{"formula": "Bi4Ta2O11", "sg": "P-1", "case": "electrons", "xc": "r2SCAN + SOC", "Seebeck coefficient S at T = 600 K and doping concentration 1e+18 cm⁻³ [μV/K]": -714, "Seebeck coefficient S at T = 600 K and doping concentration 1e+19 cm⁻³ [μV/K]": -516, "Seebeck coefficient S at T = 600 K and doping concentration 1e+20 cm⁻³ [μV/K]": -320, "Seebeck coefficient S at T = 600 K and doping concentration 1e+21 cm⁻³ [μV/K]": -135}
{"formula": "monoclinic lanthanum calcium oxoborate (Ca₄LaO(BO₃)₃)", "sg": "Cm", "case": "conduction-band electrons", "xc": "HSE06 + SOC", "Seebeck coefficient S at T = 600 K and doping concentration 1e+18 cm⁻³ [μV/K]": -583, "Seebeck coefficient S at T = 600 K and doping concentration 1e+19 cm⁻³ [μV/K]": -388, "Seebeck coefficient S at T = 600 K and doping concentration 1e+20 cm⁻³ [μV/K]": -212, "Seebeck coefficient S at T = 600 K and doping concentration 1e+21 cm⁻³ [μV/K]": -66}
{"formula": "Sn2P2S6", "sg": "R-3", "case": "electrons", "xc": "HSE06 + SOC", "Seebeck coefficient S at T = 600 K and doping concentration 1e+18 cm⁻³ [μV/K]": -698, "Seebeck coefficient S at T = 600 K and doping concentration 1e+19 cm⁻³ [μV/K]": -499, "Seebeck coefficient S at T = 600 K and doping concentration 1e+20 cm⁻³ [μV/K]": -301, "Seebeck coefficient S at T = 600 K and doping concentration 1e+21 cm⁻³ [μV/K]": -110}
{"formula": "naldrettite (Pd₂Sb)", "case": "p-type transport", "xc": "r2SCAN + SOC", "remark": "The undoped crystal's own electrons and holes change the coefficient by 10 μV/K or more up to 10²¹ per cm³ at 300 K, up to 10²¹ at 600 K and up to 10²¹ at 900 K, and the second set's often at heavier doping and lower temperature too. Those values, of which some even have their sign reversed, hang on the overlap, and on giving electrons and holes the same relaxation time. HSE06 gives these bands no gap", "Seebeck coefficient S at T = 600 K and doping concentration 1e+18 cm⁻³ [μV/K]": 2, "Seebeck coefficient S at T = 600 K and doping concentration 1e+19 cm⁻³ [μV/K]": 2, "Seebeck coefficient S at T = 600 K and doping concentration 1e+20 cm⁻³ [μV/K]": 2, "Seebeck coefficient S at T = 600 K and doping concentration 1e+21 cm⁻³ [μV/K]": 7}